Calculated properties

compound, symmetry, theory, avg. distance from Si to its 9 NNs [angstrom], avg. distance from Ge to its 9 NNs [angstrom]
Zr4SiGe3, Pm, DFT (r2SCAN), 2.753, 2.783